{"formula": "non-crystalline Al-Ta-O (cation ratio Al:Ta = 95:5)", "xc": "r2SCAN+rVV10", "remark": "a learned potential made the glass", "ε∞": 2.91, "static relative permittivity": 8.75}
{"formula": "YIr2GeSi", "sg": "P4/nmm", "xc": "r²SCAN", "remark": "metallic, and in good metals electrons carry most of the heat", "Pugh's ratio B/G": 2.76, "speed of longitudinal sound waves [km/s]": 4.97, "vt [km/s]": 2.46, "Debye-averaged speed of sound [km/s]": 2.76, "Debye characteristic temperature [K]": 319, "minimum lattice thermal conductivity [W/(m K)]": 0.83}